Calculated properties

PBEsol run on Cu2HgSnSSe3 in Amm2, no. 38 finished: cell volume V = 751.7 Å³, number of atoms in the cell = 32, volume per atom = 23.49 Å³
GFN1-xTB (tight binding) run on TiPtS4 in I41md, no. 109 finished: cell volume V (Z = 4) = 440.9 Å³
r2SCAN+D3(BJ) run on CdHg2Zn2S5 in R3m, no. 160 finished: cell volume V (hexagonal axes) = 684.1 Å³, number of formula units Z = 3
EAM (force field) run on WAl in Fd-3m finished: cell volume V (16 atoms) = 277.4 Å³
PBEsol run on CoAgCu2 in Pmm2 finished: cell volume V = 100.4 Å³, number of atoms in the cell = 8, volume per atom = 12.55 Å³
PBEsol run on Ca2Ru4B2SnSi3 in I4mm, no. 107 finished: cell volume V = 372.6 Å³, number of formula units Z = 2, volume per atom = 15.52 Å³
MACE-MPA-0 (machine-learned potential) run on Ta2TiSi3C6 in P3m1, no. 156 finished: cell volume V (12 atoms) = 147.1 Å³
r²SCAN run on CaOsSb in Pnma finished: cell volume V (12 atoms) = 257.8 Å³, volume per atom = 21.48 Å³
HSE06+D3 run on kochkarite (PbBi4Te7) in P-3m1, no. 164 finished: cell volume V = 388.8 Å³, number of formula units Z = 1
HSE06+D3 run on WF3 in C2/m finished: cell volume V (Z = 4) = 211.8 Å³, volume per atom = 13.24 Å³
r2SCAN+rVV10 run on Sc3NiCu2 in Cmmm, no. 65 finished: cell volume V (Z = 2) = 195.7 Å³, volume per atom = 16.31 Å³
SCAN run on cesium hexafluorotantalate(V) (CsTaF6) in Fm-3m, no. 225 finished: cell volume V (Z = 4) = 934.1 Å³, volume per atom = 29.19 Å³
r²SCAN run on W2NiB2 in Immm, no. 71 finished: cell volume V (Z = 2) = 102.3 Å³
r2SCAN+rVV10 run on TaW3Te8 in Imm2, no. 44 finished: cell volume V (24 atoms) = 626.3 Å³
r²SCAN run on Ti5Ta2Ir2C6 in R-3m, no. 166 finished: cell volume V (hexagonal axes, 45 atoms) = 515.2 Å³
r2SCAN+rVV10 run on NaPbLaIr6B7N7Te12 in P3, no. 143 finished: cell volume V = 711.2 Å³, number of atoms in the cell = 35